crystal  space group  theory  result
monoclinic Mn₂AgCsCl₆  C2/c, no. 15  r2SCAN+U+rVV10  unit-cell volume (40 atoms) 1115 Å³
Pb6CdSe7  I4/mmm  DFT-PBEsol  volume of the unit cell 774.0 Å³; number of formula units Z 2
orthorhombic Zn₄ScCa  Pmmm, no. 47  DFT-r2SCAN  volume of the conventional unit cell 112.8 Å³; number of formula units Z 1
trigonal Ge₂SbScTe₅  P3m1, no. 156  DFT (LDA)  volume of the unit cell (Z = 1) 250.3 Å³
Ba2RhAu  Amm2  r2SCAN+rVV10  volume of the conventional unit cell (8 atoms) 240.0 Å³
rhombohedral PdRaBr₆  R3̄m, no. 166  DFT-PBEsol  unit cell volume (hexagonal axes) 714.5 Å³; number of formula units Z 3; volume per atom 29.77 Å³
orthorhombic Ni₄La₃Si₄  Immm, no. 71  DFT-r2SCAN  unit cell volume 406.6 Å³; number of formula units Z 2
cubic GdB₆  Pm3̄m, no. 221  DFT-PBE  unit cell volume 69.58 Å³; number of atoms in the cell 7